{"formula": "Be3Zn2Se2Te3", "sg": "R3m", "xc": "PET-OMat-S (machine-learned potential)", "cell volume V (hexagonal axes) [Å³]": 695.1, "number of formula units Z": 3, "volume per atom [Å³]": 23.17}
{"formula": "NaGaIn2I6", "sg": "R-3", "xc": "LDA", "cell volume V (hexagonal axes, Z = 3) [Å³]": 1052, "volume per atom [Å³]": 35.06}
{"formula": "Y4Au3Zn", "sg": "P4/mmm", "xc": "PBEsol", "cell volume V (Z = 1) [Å³]": 177.7}
{"formula": "Hf3InN4", "sg": "Pm-3m", "xc": "r2SCAN", "cell volume V (Z = 1) [Å³]": 95.36, "volume per atom [Å³]": 11.92}
{"formula": "Ta2MoCo9", "sg": "P-3m1", "xc": "MACE-MPA-0 (machine-learned potential)", "cell volume V (12 atoms) [Å³]": 143.8}
{"formula": "Ni5AlAs", "sg": "P4/mmm", "xc": "r2SCAN", "cell volume V [Å³]": 82.92, "number of atoms in the cell": 7}
{"formula": "Hf4C2SiSn", "sg": "P-6m2", "xc": "PBEsol", "cell volume V [Å³]": 128.3, "number of formula units Z": 1}
{"formula": "VTaSiGe", "sg": "Pmmm", "xc": "PBE", "cell volume V [Å³]": 121.2, "number of formula units Z": 2, "volume per atom [Å³]": 15.15}
{"formula": "YTaO4", "sg": "P21", "xc": "r²SCAN+D3(BJ)-ATM", "cell volume V (12 atoms) [Å³]": 141.3}
{"formula": "Li3Ni2TaO6", "sg": "Fddd", "xc": "r²SCAN+U", "cell volume V [Å³]": 886.1, "number of formula units Z": 8}
{"formula": "AcCoH6", "sg": "R-3m", "xc": "r2SCAN", "cell volume V (hexagonal axes, Z = 3) [Å³]": 222.2}
{"formula": "Pd3Ag", "sg": "C2/m", "xc": "r²SCAN+D3(BJ)", "cell volume V (Z = 2) [Å³]": 121.1}